We ran r2SCAN on tetragonal Pd₃YSi [P4mm] and found that its absorption cross section per unit volume of a small sphere in water from 400 to 700 nm is 22 μm²/μm³ and its absorption cross section per unit volume of a small sphere in water from 700 to 1350 nm is 4.4 μm²/μm³. When WIrP [Pnma] is calculated with r2SCAN, the DOS(EF) is 0.14 per eV per atom. When cubic Zn₄B₆O₁₂S [I4̄3m] is calculated with r2SCAN, the shortest B–O bond length is 1.48 Å, the shortest Zn–O bond length is 1.96 Å and the shortest Zn–S bond length is 2.26 Å. We ran r2SCAN+rVV10 on trigonal SnPd₂Te₃ [P3̄m1] and found that its ωp is 4.19 eV, its vF,rms is 5.36 ×10⁵ m/s, its electrical resistivity times electron MFP is 16.5 ×10⁻¹⁶ Ω m², its ħω_p,min is 3.88 eV, its maximum plasma frequency is 4.33 eV and its ρλ along the most favorable axis is 15.8 ×10⁻¹⁶ Ω m². We ran r2SCAN+rVV10 on 155Gd Mössbauer spectroscopy of hexagonal Gd₅Sb₃ [P6₃/mcm] and found that its average isomer shift relative to the SmPd₃ source is 0.48 mm/s. When monoclinic CoRhScSi₂ [C2] ([100] axis strained uniaxially by +1%) is calculated with PET-OMat-S (machine-learned potential), the volume per atom is 15 Å³/atom. When orthorhombic SnNiMg [Pnma] is calculated with r2SCAN, the DOS at the Fermi level (SOC included) is 0.40 per eV per atom. We ran HSE06 on monoclinic Cd₅AgCl₁₂ [C2/m] and found that its magnitude of the largest Ag magnetic moment within atomic spheres is 0.43 μB and its magnitude of the largest Cl magnetic moment within atomic spheres is 0.12 μB. We ran SG4 on monoclinic Co₃SiGe₃ [Cm] and found that its calculated bandgap energy is 0.0 eV. When monoclinic CuTeSeCl [P2₁/c] (at 300 kelvin) is calculated with r2SCAN+rVV10, the cutoff frequency for 50% of the phonon heat transport in 100 nm grains is 29 cm^-1 and the cutoff frequency for 90% of the phonon heat transport in 100 nm grains is 68 cm^-1. We ran HSE06 + spin-orbit coupling on holes in Cs2Au2SnS4 [Fddd] and found that its thermoelectric power (TEP) at 300 K with doping of 1e+18 per cubic centimetre is 648 uV/K, its thermoelectric power (TEP) at 300 K with doping of 1e+19 per cubic centimetre is 450 uV/K, its thermoelectric power (TEP) at 300 K with doping of 1e+20 per cubic centimetre is 259 uV/K and its thermoelectric power (TEP) at 300 K with doping of 1e+21 per cubic centimetre is 100 uV/K. We ran r2SCAN+U on trigonal Mn₂Ba₄NaO₉ [P321] and found that its barium 5p occupation number per atom is 5.9, its occupied Ba 5p band center relative to the Fermi level is -10.58 eV, its manganese 3d occupation number per atom is 4.8, its occupied Mn 3d band center relative to the Fermi level is -3.45 eV, its oxygen 2p occupation number per atom is 5.1 and its occupied O 2p band center relative to the Fermi level is -1.74 eV. We ran r2SCAN+U on monoclinic NpFeSrO₅ [C2/c] and found that its energy above hull (E_hull) is 135 meV per atom and its mass density is 6.28 g cm⁻³. When monoclinic BiY₄PTe₂ [P2/m] is calculated with r2SCAN+rVV10, the ωp is 3.37 eV, the vF,rms is 5.47 ×10⁵ m/s, the electrical resistivity times electron MFP is 24.9 ×10⁻¹⁶ Ω m², the ħω_p,min is 2.93 eV, the maximum plasma frequency is 3.75 eV and the ρλ along the most favorable axis is 20.2 ×10⁻¹⁶ Ω m². We ran r2SCAN+rVV10 on Hg(NO3)I [Pnma] and found that its shear modulus is 5.0 GPa, its elastic modulus is 13.6 GPa, its ν is 0.36, its mass density is 5.41 g cm⁻³, its bulk modulus B is 15.3 GPa and its universal anisotropy index A^U is 1.7. We ran r2SCAN on tetragonal ZnPd₂Ta [P4/mmm] and found that its R(450 nm) is 50 %, its R(550 nm) is 57 %, its R(633 nm) is 61 % and its R(650 nm) is 62 %.